First-principles data

We ran DFT-r2SCAN on trigonal In₂Ga₄O₉ (space group #165) and found that its wavenumber ν̃ of the most intense IR line is 446 cm⁻¹, its integrated IR intensity (strongest peak) is 3184 km/mol, its total infrared absorption intensity is 10765 km/mol and its ω_LO,max is 665 cm⁻¹. When hexagonal SrBe₃O₄ (space group #190) is calculated with DFT-r2SCAN, the wavenumber ν̃ of the most intense IR line is 1004 cm⁻¹, the integrated IR intensity (strongest peak) is 1316 km/mol, the total infrared absorption intensity is 5833 km/mol and the ω_LO,max is 1109 cm⁻¹.